r2SCAN+rVV10 with HSE06 band edges gives Tb on Hg's site in HgCd2SeS2 (Cmc21) (remark: 4f levels left out) a charge-state transition level (1+/0) referenced to the VBM of 1.38 eV and a donor ionization energy (1+/0) of 0.01 eV. HSE06 predicts that a Ce substitutional on Al in a-Al0.25Hf0.125O0.625 (mean across sites) (remark: this method failed its lab check; a learned potential made the glass; the carrier often lies away from the defect) has an acceptor ionization energy (0/1-) of 5.11 eV and a charge-state transition level (0/1-) under the CBM of 0.62 eV. r2SCAN with HSE06 band edges gives a Li substitutional on Mg in magnesium tin oxide (Mg6SnO8) (#225) (remark: further charges may be stable; The perfect crystal gains by a distortion that a defect or a carrier set off in another calculation, so it is probably unstable at 0 K, and these numbers are for the undistorted form) an acceptor ionization energy (0/1-) of 1.33 eV and a charge-state transition level (0/1-) under the CBM of 4.24 eV. HSE06 gives an In substitutional on Sn in SnGeTe2 (#160) an acceptor ionization energy (0/1-) of 0.00 eV and a charge-state transition level (0/1-) under the CBM of 0.28 eV. DD-RSH-CAM gives a Li substitutional on Zn in cadmium zinc selenide (CdZnSe2) (#160) (remark: further charges may be stable) a charge-state transition level (1+/1-) referenced to the VBM of 0.11 eV and a charge-state transition level (1+/1-) under the CBM of 2.14 eV. r2SCAN gives a complex of a Mg substitutional on B and a H interstitial defect in hexagonal boron nitride a charge-state transition level (1+/0) referenced to the VBM of 0.42 eV and a charge-state transition level (0/2-) referenced to the VBM of 4.34 eV. r2SCAN with HSE06 band edges gives a Sb substitutional on Sn in NASICON NaSn2(PO4)3 (#167) a charge-state transition level (1+/1-) referenced to the VBM of 3.41 eV and a charge-state transition level (1+/1-) under the CBM of 1.95 eV. HSE06 gives an O substitutional on N in Al5C3N (#186) a charge-state transition level (1+/0) referenced to the VBM of 1.60 eV and a donor ionization energy (1+/0) of 0.03 eV. r2SCAN with HSE06 band edges gives a Li substitutional on Zn in wurtzite-stannite CZTS an acceptor ionization energy (0/1-) of 0.07 eV and a charge-state transition level (0/1-) under the CBM of 1.15 eV. r2SCAN with HSE06 band edges gives a C substitutional on Sb in Zn2Si2SbAs3 (#5) an acceptor ionization energy (0/1-) of 0.02 eV and a charge-state transition level (0/1-) under the CBM of 1.36 eV. r2SCAN predicts that interstitial Ti in amorphous Al2O3 (mean over sites) (remark: the same calculation in HSE06 failed its lab check; a learned potential made the glass) has a charge-state transition level (3+/2+) referenced to the VBM of 2.18 eV, a charge-state transition level (2+/1+) referenced to the VBM of 3.15 eV and a charge-state transition level (1+/0) referenced to the VBM of 3.77 eV. r2SCAN with HSE06 band edges predicts that a Si vacancy in wurtzite-stannite Cu2MgSiS4 has a charge-state transition level (2+/1+) referenced to the VBM of 0.49 eV, a charge-state transition level (2+/1+) under the CBM of 2.58 eV, a charge-state transition level (2-/3-) referenced to the VBM of 1.98 eV, a charge-state transition level (2-/3-) under the CBM of 1.08 eV, a charge-state transition level (3-/4-) referenced to the VBM of 2.74 eV and a charge-state transition level (3-/4-) under the CBM of 0.33 eV.